Within MS-B86bl, Ru₂PtAl₃ (space group Cmmm) is found to have a volume of the conventional unit cell (Z = 2) of 162.4 Å³.